Ga4Ti2Lu in I4/mmm by r2SCAN+D3(BJ)-ATM => conventional cell volume (Z = 2) 237.2 Å³
ordered HfSe0.5S1.5 in Pm by r2SCAN+D3(BJ) => conventional cell volume (12 atoms) 280.6 Å³